Task: estimate the r²SCAN+rVV10 result for triclinic C₇H₁₀N₂O₂ [P1̄].
Answer: electron m* at 4° relative to [101] 3.8 m₀, electron m* at 17° relative to [101̄] 18 m₀ and electron effective mass at 11° from the normal to the ac plane 22 m₀

Task: estimate the DFT-r2SCAN result for monoclinic K₂Cr₂NpS₆ (potassium chromium neptunium sulfide) [C2/m].
Answer: electron effective mass along b 0.97 m₀, electron mass parallel to the a-axis 0.97 m₀ and m_e* (⊥ ab) 6.5 m₀

Task: estimate the r²SCAN+rVV10 result for triclinic C₉H₈CuN₄O₃ [P1̄].
Answer: electron effective mass in a direction tilted 8 degrees from the a axis 20 m₀

Task: estimate the DFT-r2SCAN result for monoclinic YAgSiS₄ [P2₁/m].
Answer: electron m* at 20° relative to [101̄] 0.33 m₀, electron effective mass along b 0.94 m₀ and electron m* at 11° relative to [101] 8.1 m₀

Task: estimate the r²SCAN+rVV10 result for monoclinic SrThBr₆ (strontium thorium bromide) [C2/m].
Answer: conduction-band effective mass along the [101] axis 25 m₀ and electron effective mass along b 40 m₀

Task: estimate the DFT-r2SCAN result for Ca2MgRhO6 [C2/m].
Answer: effective mass of electrons normal to the (100) plane 0.59 m₀, electron effective mass along the c axis 1.1 m₀ and electron effective mass along b 1.1 m₀

Task: estimate the r²SCAN+rVV10 result for monoclinic C₁₅H₁₆N₂O₆ [P2₁].
Answer: electron effective mass along b 10 m₀ and m_e* at 8° from the (100) plane normal 20 m₀

Task: estimate the r²SCAN+rVV10 result for tetragonal Ba₂ThS₆ (barium thorium sulfide) [P4₂/nmc].
Answer: effective mass of conduction electrons within the a–b plane 0.34 m₀

Q: What does r²SCAN+rVV10 give for monoclinic Mn₂TiS₆ (manganese titanium sulfide) [C2/m]?
A: The electron effective mass along b is 0.30 m₀, the electron effective mass along the c axis is 1.0 m₀ and the effective mass of electrons normal to the (100) plane is 47 m₀.

Q: What does DFT-r2SCAN give for PbRu2O6 [P-31m]?
A: The effective mass of conduction electrons within the a–b plane is 2.3 m₀ and the electron effective mass along the c axis is 0.60 m₀.

Task: estimate the DFT-r2SCAN result for monoclinic Li₃InRh₂O₆ (lithium indium rhodium oxide) [C2/m].
Answer: electron m* at 16° relative to [101] 1.2 m₀, electron effective mass along b 1.3 m₀ and electron m* at 14° relative to [101̄] 3.0 m₀

Q: What does r²SCAN+rVV10 give for Tl3Sc2UTe6 [C2/m]?
A: The electron mass parallel to the a-axis is 0.62 m₀, the electron effective mass along b is 0.79 m₀ and the m_e* (⊥ ab) is 12 m₀.

Q: What does r²SCAN+U give for Sr3LaTi2O8 [P1]?
A: The electron effective mass at 7° from c* is 1.3 m₀, the electron effective mass in a direction tilted 5 degrees from the a axis is 2.1 m₀ and the electron effective mass at 5° from the normal to the ac plane is 4.4 m₀.

Q: What does r²SCAN+rVV10 give for orthorhombic Tl₃NbSe₂S₂ [Fmm2]?
A: The electron effective mass along b is 0.95 m₀, the electron effective mass along the c axis is 1.3 m₀ and the electron mass parallel to the a-axis is 1.8 m₀.

Task: estimate the r²SCAN+rVV10 result for monoclinic ordered Na₀.₅Li₀.₅ZnBr₃ [C2/c].
Answer: electron effective mass in a direction tilted 3 degrees from the a axis 0.36 m₀, electron effective mass at 3° from c* 0.38 m₀ and electron effective mass along b 0.42 m₀

Task: estimate the r²SCAN+U result for triclinic Bi₂FeGaO₆ (bismuth iron gallium oxide) [P1].
Answer: electron m* at 11° relative to [11̄1] 0.48 m₀, electron m* at 7° relative to [110] 0.55 m₀ and electron m* at 4° relative to [101̄] 0.57 m₀

Q: What does r²SCAN+U+rVV10 give for trigonal KNiRuCl₆ (potassium nickel ruthenium chloride) [P312]?
A: The effective mass of conduction electrons within the a–b plane is 43 m₀.

Q: What does r²SCAN+rVV10 give for Rb2PbUS4 [P2/m]?
A: The electron effective mass along b is 2.9 m₀ and the electron effective mass along the c axis is 5.1 m₀.

Q: What does r²SCAN+rVV10 give for monoclinic C₁₄H₁₈Cl₂N₂O₂Ti [Cc]?
A: The electron m* at 5° relative to [101] is 17 m₀, the electron effective mass in a direction tilted 24 degrees from the a axis is 20 m₀ and the electron effective mass along b is 22 m₀.

Task: estimate the r²SCAN+U result for rhombohedral CaMnO₂ (calcium manganese oxide) [R3̄m].
Answer: effective mass of conduction electrons within the a–b plane 0.38 m₀ and electron effective mass along the c axis 0.40 m₀

Q: What does DFT-r2SCAN give for orthorhombic PrPS [Pnma]?
A: The electron effective mass along b is 0.30 m₀, the electron mass parallel to the a-axis is 0.31 m₀ and the electron effective mass along the c axis is 0.40 m₀.

Q: What does DFT-r2SCAN give for orthorhombic ordered Mg₀.₅Zn₀.₅O [Pna2₁]?
A: The electron effective mass along the c axis is 0.32 m₀, the electron effective mass along b is 0.32 m₀ and the electron mass parallel to the a-axis is 0.32 m₀.

Q: What does r²SCAN+U give for NiFeCrO₄ spinel [P4₁22]?
A: The effective mass of conduction electrons within the a–b plane is 13 m₀ and the electron effective mass along the c axis is 14 m₀.

Task: estimate the r²SCAN+U result for monoclinic AgNiF₆ (silver nickel fluoride) [P2₁/c].
Answer: electron effective mass along b 3.0 m₀ and electron mass parallel to the a-axis 9.5 m₀

Q: What does DFT-r2SCAN give for monoclinic Cs₂Ga₃(As₃O₁₀)(AsO₄)₂ [C2/c]?
A: The effective mass of electrons at an angle of 5° to the crystallographic c axis is 0.41 m₀ and the conduction-band effective mass normal to that direction is 0.53 m₀.

Q: What does r²SCAN+rVV10 give for InTeF [P21/m]?
A: The electron effective mass along b is 0.22 m₀, the electron effective mass at 4° from c* is 0.35 m₀ and the electron effective mass in a direction tilted 4 degrees from the a axis is 0.99 m₀.

Q: What does r²SCAN+rVV10 give for monoclinic KTbSiS₄ [P2₁]?
A: The electron effective mass along b is 0.85 m₀, the electron effective mass in a direction tilted 6 degrees from the a axis is 1.1 m₀ and the electron effective mass at 6° from c* is 5.4 m₀.

Q: What does r²SCAN+U give for triclinic manganese tris(metaphosphate) (MnP₃O₉) [P1̄]?
A: The effective mass of electrons at an angle of 8° to the crystallographic c axis is 5.1 m₀ and the m_e* at 8° from the (100) plane normal is 37 m₀.

Q: What does r²SCAN+U+rVV10 give for orthorhombic Fr₃MnO₄ (francium manganese oxide) [Imm2]?
A: The electron effective mass along b is 5.1 m₀ and the electron effective mass along the c axis is 19 m₀.

Q: What does DFT-r2SCAN give for orthorhombic tellurium(VI) oxide (TeO₃) [Pna2₁]?
A: The electron mass parallel to the a-axis is 0.38 m₀, the electron effective mass along b is 0.40 m₀ and the electron effective mass along the c axis is 0.47 m₀.

Task: estimate the DFT-r2SCAN result for rhombohedral Na₃P₄ (sodium phosphide) [R3̄c].
Answer: effective mass of conduction electrons within the a–b plane 1.5 m₀ and electron effective mass along the c axis 0.68 m₀

Q: What does r²SCAN+rVV10 give for monoclinic BeSnF₄ (beryllium tin fluoride) [P2₁/m]?
A: The effective mass of electrons normal to the (100) plane is 0.84 m₀, the electron effective mass along b is 0.85 m₀ and the electron effective mass along the c axis is 2.0 m₀.